Calculated properties

compound & space group & system & theory & remark & magnetic moment per atom [Bohr magnetons per atom] \\
\hline
Cu$_{2}$Mg$_{2}$O$_{5}$Zn & C2/m, monoclinic & - & r²SCAN & - & 0.00 \\
Y4AlN3 & P63/mmc & - & r²SCAN & - & 0.00 \\
Na$_{4}$NpSe$_{5}$ & I4/m, tetragonal & - & r2SCAN+rVV10 & - & 0.00 \\
Bi$_{2}$ClGdO$_{4}$ & P4/mmm, tetragonal & - & PBE0 & - & 0.88 \\
zinc diphosphide & P2$_{1}$/c, monoclinic & - & r²SCAN & - & 0.00 \\
La$_{6}$O$_{12}$Zr & R-3, rhombohedral & - & r²SCAN & - & 0.11 \\
Cs$_{3}$La$_{2}$PaS$_{6}$ & C2/m, monoclinic & - & r2SCAN+rVV10 & - & 0.00 \\
Pu$_{3}$S$_{8}$ScTl$_{4}$ & R-3m, rhombohedral & - & r2SCAN+rVV10 & - & 0.00 \\
Bi$_{8}$Cu$_{3}$Pr$_{4}$ & P-42m, tetragonal & - & r²SCAN & 4f moments left out & 0.00 \\
Ba$_{2}$CCl$_{2}$N$_{2}$ & C2/m, monoclinic & - & r²SCAN & - & 0.00 \\
C$_{2}$Si$_{3}$ & I4$_{1}$/amd, tetragonal & - & r2SCAN+rVV10 & - & 0.00 \\
Fe$_{2}$RuV & F-43m, cubic & - & r²SCAN & - & 1.22 \\
tetragonal CrFePt6 & #123 & (110) plane strained biaxially by +1.6% & v2-sregTM & - & 0.95 \\
B$_{2}$GaSc$_{2}$ & P4/mbm, tetragonal & - & r²SCAN & - & 0.00 \\
Br$_{6}$NpSb & C2, monoclinic & - & r2SCAN+rVV10 & - & 0.00 \\
Ce$_{2}$Cs$_{2}$NpS$_{6}$ & C2/m, monoclinic & - & r2SCAN+rVV10 & - & 0.45 \\
Ge$_{2}$Ru$_{3}$ & R-3m, rhombohedral & - & r²SCAN & - & 0.00 \\
NaBa3Ca3 & I4mm & - & r²SCAN & - & 0.08 \\
Mn$_{2}$O$_{4}$V & I4$_{1}$/amd, tetragonal & - & r2SCAN+U & - & 0.00 \\
NNi$_{6}$Pd$_{2}$ & - & slab cut parallel to the (111) plane, about 8 Å thick (on the ordered crystal's own axes), with Co for the outermost Ni & HSE & - & 1.07 \\
In$_{2}$IrLa$_{3}$Mg$_{3}$ & P-62m, hexagonal & - & r²SCAN & - & 0.06 \\
KO$_{2}$Ti & P4$_{1}$2$_{1}$2, tetragonal & - & r2SCAN+rVV10 & - & 0.25 \\
PbZr3O2 & P63/mmc & - & r2SCAN+rVV10 & - & 0.00 \\
Al$_{5}$Co$_{2}$Ir$_{2}$Rh & P4/mmm, tetragonal & on the lattice of RhCo2Ni2Al5 & TM & - & 0.07 \\
NaPuGe2Br8 & P2/m, No. 10 & - & r2SCAN+rVV10 & - & 0.42 \\
AgPd$_{2}$Pt$_{3}$ & P-3m1, trigonal & - & r²SCAN & - & 0.23 \\
Ag$_{7}$Cl$_{12}$Na & Im-3, cubic & - & r²SCAN & - & 0.14 \\
F$_{2}$GaO$_{4}$PZn & Pna2$_{1}$, orthorhombic & - & HSE & - & 0.00 \\
Pb5Hf3Ti2O15 & Cm & - & r²SCAN & - & 0.00 \\
OZr$_{3}$ & Pnna, orthorhombic & - & r²SCAN & - & 0.00 \\
Ac$_{6}$O$_{12}$Os & R-3, rhombohedral & - & r²SCAN & - & 0.11 \\
BiS$_{2}$Ti & P-6m2, hexagonal & - & SCAN & - & 0.23 \\